compound & space group & case & method & remark & result & lab value \\
\hline
C$_{5}$H$_{5}$CuIN$_{3}$O & C2/c & - & r²SCAN+rVV10 & - & average QTAIM charge of Cu 0.46 e; average QTAIM charge of C 0.75 e; average QTAIM charge of O -1.25 e; average QTAIM charge of N -1.31 e; average QTAIM charge of H 0.27 e; average QTAIM charge of I -0.42 e & - \\
Na$_{2}$ZrGeO$_{5}$ & P2$_{1}$/c & - & r2SCAN & - & average QTAIM charge of Na 0.88 e; average QTAIM charge of Zr 2.70 e; average QTAIM charge of Ge 2.45 e; average QTAIM charge of O -1.38 e & - \\
Hf$_{3}$ZrN & Pm-3m & - & r2SCAN & - & C$_{11}$ 228 GPa; C$_{12}$ 109 GPa; C$_{44}$ 99.7 GPa & - \\
Cs$_{3}$Sm$_{3}$ZrS$_{8}$ & R-3m & - & r²SCAN+rVV10 & - & electron effective mass m* 0.63 m_0 & - \\
MgCdZnS3 & R3m & +2% uniaxial strain along [11-20] & SevenNet-0 (machine-learned potential) & - & volume 23.3 A^3/atom & - \\
ordered Hg$_{0.5}$Zn$_{0.5}$O & R-3m & biaxially strained by -0.8% in the (10-10) plane & SevenNet-0 (machine-learned potential) & doubtful: a label or description may not fit the structure that was computed & volume 14.1 A^3/atom & - \\
CsEuAsS3 & P21/c & - & r²SCAN+rVV10 & - & rms displacement of Cs along the a axis at 298 K 0.133 Å; square root of the b-axis mean-square displacement of Cs at 298 K 0.154 Å; rms vibrational amplitude of cesium in the c direction at 298 K 0.155 Å; rms displacement of Eu along the a axis at 298 K 0.133 Å; square root of the b-axis mean-square displacement of Eu at 298 K 0.120 Å; rms vibrational amplitude of europium in the c direction at 298 K 0.149 Å & - \\
YbP & Fm-3m & - & BEEF-vdW & - & elastic stiffness constant C$_{33}$ 153 GPa; elastic stiffness constant C$_{44}$ 22.9 GPa; elastic stiffness constant C$_{66}$ 22.9 GPa & C44 = 62 GPa (NaCl structure, single crystal, Brillouin scattering) \\
Zr$_{5}$Al$_{2}$Sb & I4/mcm & 121Sb Mössbauer spectrum & r2SCAN & - & isomeric shift of Sb referred to InSb 2.31 mm/s; Sb quadrupole coupling constant -0.93 mm/s; antimony electric field gradient (V$_{zz}$) 2.12 ×10²¹ V/m²; electric field gradient asymmetry η at the antimony nucleus 0.00 & - \\
CsCl-type LiAu & Pm-3m & - & r2SCAN & - & average Bader volume of Li 3.1 Å^3; average Bader volume of Au 26.5 Å^3 & - \\
HgBeS$_{2}$ & I-42d & N$_\text{S}$ defect & HSE06 & - & (1+/1-) CTL above the VBM 0.71 eV; (1+/1-) CTL below the CBM 1.78 eV & - \\
AgVF5 & C2/c & - & HSE06 & - & calculated direct band gap 2.36 eV & - \\